DFT results

| Crystal | Space group | Theory | Result |
|---|---|---|---|
| Cs2InIO6 | Fm-3m | r2SCAN+rVV10 | unit cell volume (40 atoms) 585.2 Å³ |
| SiSn$_2$ | Imma, orthorhombic | DFT-PBE | unit cell volume (Z = 4) 366.6 Å³ |
| AgCaSi$_2$Zn | I$\bar{4}$m2, tetragonal | DFT-r2SCAN | cell volume 184.0 Å³; number of formula units Z 2; volume per atom 18.40 Å³ |
| Cu2SnP2 | P-3m1 | DFT-r2SCAN | cell volume (Z = 1) 83.85 Å³ |
| SrYAuSe3 | Cmcm | DFT-r2SCAN | volume of the conventional unit cell (24 atoms) 612.5 Å³ |
| B2 AlTi | - | r2SCAN-L | unit-cell volume 31.64 Å³; number of atoms in the cell 2; volume per atom 15.82 Å³ |
| Ag$_2$Au$_3$Pd$_4$Sn$_3$ | P$\bar{3}$m1, trigonal | DFT-r2SCAN | unit-cell volume (Z = 1) 212.0 Å³; volume per atom 17.66 Å³ |
| Cs2PbCl5Br | I4mm | PET-OMat-S+D3(BJ) (machine-learned potential) | unit cell volume 597.7 Å³; number of formula units Z 2 |